Simulation summary

Ca3Au8Sn [R3m]
functional: r2SCAN
C_abs/V of a small sphere in water (400–700 nm): 23 μm²/μm³
C_abs/V of a small sphere in water (700–1350 nm): 3.9 μm²/μm³

HoRh2 [Fd-3m]
functional: PBE+D3
a-axis length: 7.440 Å
experiment: a = 7.426 Å (C15 Cu2Mg type)

Mg6CdZnO8 [P4/mmm], n-type carriers
functional: HSE06 with spin–orbit coupling
Seebeck coefficient at 600 K and a carrier concentration of 1e+18 cm⁻³: -443 μV K⁻¹
Seebeck coefficient at 600 K and a carrier concentration of 1e+19 cm⁻³: -250 μV K⁻¹
Seebeck coefficient at 600 K and a carrier concentration of 1e+20 cm⁻³: -90 μV K⁻¹

CrCo6Ga5 [P-3m1], double counting: fixed, bands: r2scan, kelvin: 600
functional: r2SCAN+DMFT at 600 K with a fixed double counting
relative change in ρ at one-tenth of the assumed scattering rate: 18 %
thermoelectric power factor S²σ of the paramagnetic phase at 600 K from DMFT: 5.3 μW/(cm K²)
electronic contribution to the thermal conductivity of the paramagnetic phase at 600 K (DMFT): 9.8 W/(m·K)

V0.033B0.967N [P63/mmc], disordered solid solution
functional: r2SCAN+rVV10
remark: The cell didn't keep the structure that is given, since its atoms moved up to 1.1 Å from their sites, so its values are those of a distorted form
formation energy per atom: -1.34 eV atom⁻¹

TiP2S6 [P42/m]
functional: r2SCAN shifted to the HSE06 gap
calculated energy difference ΔE (absorption onset minus band gap): 0.14 eV
direct absorption edge (α = 10 μm⁻¹): 2.12 eV
coefficient of direct absorption for 589 nm light: 8.0 per μm
ideal solar conversion efficiency of a 0.5 micron thick PV cell without phonon-assisted absorption: 20.7 %

HfZr2N [C2], +1% strain along the [100] axis, no transverse cell relaxation
functional: r2SCAN
calculated energy gap: 0.00 eV

SrCu2O2 [I41/amd]
functional: r2SCAN
wavenumber shift per unit pressure of the highest-lying mode: 6.4 cm-1/GPa
Grüneisen parameter of the highest-frequency mode: 0.79
lowest Grüneisen parameter among modes from 50 cm-1 upward: -1.6
bulk modulus B: 76 GPa